Computed values

CdZnTe2 (100) [zincblende (110)]/MgSb2O6 (100) interface
functional: r²SCAN+rVV10
W_sep: 0.78 J/m2
d_min (film–substrate): 1.94 angstrom
interface dipole: -1.20 eV

P21/c Pd7Se2(001) on Fm-3m Pd(100)
functional: r²SCAN+rVV10
W_sep: 2.83 J/m2
d_min (film–substrate): 2.35 angstrom
work function of the film minus that of the substrate: -0.170 eV

Ag3PSe4 (110)/TiP2S6 (110) interface
functional: r²SCAN+rVV10
W_sep: 0.195 J/m2
d_min (film–substrate): 2.51 angstrom
interface dipole: -0.153 eV

HfTe2 (0001)/TiN (100) interface
functional: r²SCAN+rVV10
W_sep: 0.730 J/m2
d_min (film–substrate): 3.05 angstrom
work function of the film minus that of the substrate: 1.96 eV

Rb2S (110)/Cu3TaS4 (110) interface
functional: r²SCAN+rVV10
W_sep: 1.23 J/m2
d_min (film–substrate): 2.18 angstrom
interface dipole: -1.40 eV

CaTe (100)/AgTcO4 (112) interface
functional: r²SCAN+rVV10
W_sep: 0.648 J/m2
d_min (film–substrate): 2.31 angstrom
interface dipole: -0.964 eV

Ir (111)/La2SiO5 (−101) (X1 oxyorthosilicate structure) stack
functional: r²SCAN+rVV10
remark: this method failed a lab check: a work of adhesion's change between two substrates
W_sep: 1.27 J/m2
effective work of adhesion min(W_sep, 2γ_metal): 1.27 J/m2
angle of contact: 124 degrees

K2HgO2 (001)/MgAs4 (101) interface
functional: r²SCAN+rVV10
W_sep: 0.49 J/m2
d_min (film–substrate): 1.91 angstrom
interface dipole: -1.67 eV